Calculated properties

TlYSeS (P63mc) / r2SCAN+rVV10 shifted to the HSE06 gap / RI at 589 nm (polarization ⊥ c) 2.81 / c-axis refractive index at 589 nm 2.93
KPtO$_{3}$ (R-3, No. 148) / HSE06 hybrid DFT / calculated single-spin-channel band gap 3.62 eV
PdSnP (P21/c) / r2SCAN meta-GGA / volume per atom 19 A^3/atom
molybdenite (MoS$_{2}$) (P6$_{3}$/mmc, No. 194), sodium substituting for molybdenum, 1 of 18 replaced / r2SCAN+D3(BJ) / lattice constant a 3.199 angstrom / lattice parameter c 12.23 angstrom / average nearest-neighbor distance at the 6-coordinate dopant site 2.574 angstrom / volume change per atom 1.006 %
RbIn$_{5}$S$_{8}$ (C2/m, No. 12) / r2SCAN with HSE06 band edges / p-type doping limit above the VBM 0.74 eV / depth of the n-type pinning level below E$_{C}$ 0.32 eV
AuPF$_{6}$ (Fm-3m, No. 225) / HSE06 hybrid DFT / calculated E$_{gap}$ 3.4 eV
Ba5Bi2O2 (P4/mmm) / r2SCAN + spin-orbit coupling (remark: The undoped crystal's own electrons and holes change the coefficient by 10 μV/K or more up to 10¹⁸ per cm³ at 300 K, up to 10¹⁹ at 600 K and up to 10¹⁹ at 900 K, and the second set's often at heavier doping and lower temperature too. Those values hang on the gap, and on giving electrons and holes the same relaxation time. r2SCAN usually makes a gap too narrow. HSE06 gives these bands a gap of 0.16 eV) / σ/τ at zero doping and T = 300 K 0.34 ×10¹⁸ per Ω m s / σ/τ at zero doping and T = 600 K 1.2 ×10¹⁸ per Ω m s / σ/τ at zero doping and T = 900 K 2.4 ×10¹⁸ per Ω m s
Sc$_{3}$Ru$_{4}$In (R-3m, No. 166) / r2SCAN meta-GGA / average Bader volume of Sc 9.9 Å³ / average Bader volume of Ru 21.2 Å³ / average Bader volume of In 16.0 Å³
HfZrNi$_{4}$ (F-43m, No. 216) / WC / density of electronic states g(E) within roughly 0.2 eV on either side of the Fermi level 0.856 states/eV per atom
zinc blende GaAs (F-43m, No. 216), boron substituting for gallium complexed with oxygen substituting for arsenic / r2SCAN meta-GGA / metastable (+/0) CTL above the VBM 0.69 eV / metastable (0/-) CTL above the VBM 0.23 eV / metastable (-/2-) CTL above the VBM 0.92 eV
TiNiGa on β-Ga2O3(010) / r2SCAN meta-GGA / specific interfacial energy -0.03 J/m^2
CaMnCoP2 (I-4m2) / r2SCAN meta-GGA / mean-field estimate of the ordering temperature 1110 K / Weiss temperature -1320 K / magnon bandwidth 579 meV